* CaCu2O4(110) surface (I41/a, no. 88): r2SCAN meta-GGA E_vac − E_VBM 5.37 eV